Simulation summary

atom of mercury dislodged from its site in an InP lattice held at −2.5% strain by GGA-PBEsol → defect-pair relaxation volume -15.0 Å^3